crystal; space group; functional; result
CoGeIrO₆; P3̄1c, No. 163; r2SCAN+U; "density-of-states mass of conduction electrons 2.6 m_0; CB effective density of states at 300 K 1.1e+20 cm^-3; energy offset of the next same-spin conduction band 0.00 eV; effective mass (holes) 2.5 m_0; density of states effective mass of holes 2.9 m_0; NV (300 K) 1.2e+20 cm^-3"
Pd₃Ta₂S₈; Pbam, No. 55; DFT-r2SCAN; "density-of-states mass of conduction electrons 1.7 m_0; CB effective density of states at 300 K 5.7e+19 cm^-3; energy separation between the two lowest conduction bands 0.00 eV; effective mass (holes) 1.3 m_0; density of states effective mass of holes 2.3 m_0; NV (300 K) 8.7e+19 cm^-3"
Ir₂Cu₂Ca₅O₁₂; P1, No. 1; DFT-r2SCAN; "density-of-states mass of conduction electrons 6.5 m_0; CB effective density of states at 300 K 4.1e+20 cm^-3; energy offset of the next same-spin conduction band 0.16 eV; E_CBM(opposite spin) − E_CBM 0.02 eV; effective mass (holes) 2.8 m_0; density of states effective mass of holes 2.5 m_0"
LaMnF5; C2/c; r2SCAN+U; "density-of-states mass of conduction electrons 14 m_0; CB effective density of states at 300 K 1.4e+21 cm^-3; energy offset of the next same-spin conduction band 0.00 eV; effective mass (holes) 30 m_0; density of states effective mass of holes 21 m_0; NV (300 K) 2.4e+21 cm^-3"
Y2ZnO4; C2/m; DFT-r2SCAN; "density-of-states mass of conduction electrons 0.58 m_0; CB effective density of states at 300 K 1.1e+19 cm^-3; energy separation between the two lowest conduction bands 1.52 eV; effective mass (holes) 2.1 m_0; density of states effective mass of holes 2.4 m_0; NV (300 K) 9.4e+19 cm^-3"
ordered KBr₀.₇₅Cl₀.₂₅; Cmmm, No. 65; r2SCAN+rVV10; "density-of-states mass of conduction electrons 0.40 m_0; CB effective density of states at 300 K 6.3e+18 cm^-3; energy separation between the two lowest conduction bands 1.10 eV; effective mass (holes) 4.1 m_0; density of states effective mass of holes 4.5 m_0; NV (300 K) 2.4e+20 cm^-3"
Rb₂HAsO₄·6H₂O; Cc, No. 9; DFT-r2SCAN; "density-of-states mass of conduction electrons 0.54 m_0; CB effective density of states at 300 K 1e+19 cm^-3; energy separation between the two lowest conduction bands 0.68 eV; effective mass (holes) 23 m_0; density of states effective mass of holes 12 m_0; NV (300 K) 9.9e+20 cm^-3"
Ti₂CrAg₂S₆; C2/m, No. 12; DFT-r2SCAN; "density-of-states mass of conduction electrons 2.7 m_0; CB effective density of states at 300 K 1.1e+20 cm^-3; energy offset of the next same-spin conduction band 0.17 eV; effective mass (holes) 2.2 m_0; density of states effective mass of holes 7.2 m_0; NV (300 K) 4.8e+20 cm^-3"